DFT results

r2SCAN+SOC predicts that MgZnGaAl2 in I4mm, #107 has a unit cell volume of 179.7 Å³ and a number of atoms in the cell of 10.
r2SCAN+rVV10 predicts that KNaS2O7 in P-1, #2 has a unit cell volume of 294.4 Å³ and a number of atoms in the cell of 22.